[r²SCAN] intermetallic Sc8RuZn2 in C2/m, No. 12: energy above hull = 15 meV/atom, cohesive energy = 4.06 eV/atom, states at Fermi level = 0.55 per eV per atom, unenhanced Sommerfeld coefficient = 14.2 mJ/(mol K²), density = 4.27 g/cm³
[PET-MAD, harmonic, at constant volume, on a structure that the potential relaxed and DFT didn't] Ni3Ga2Ge in P-6m2: harmonic heat capacity at 298 K by a learned potential = 140.4 J/(mol K)